Compound	Space group	Method	Calculated excess of the least direct gap over the band gap by G0W0, before the exciton [eV]
Ba3La4O9	R3	G0W0 from r2SCAN	0.00
yttrium molybdenum oxide Y$_{2}$MoO$_{6}$	#121	G0W0 from r2SCAN	0.21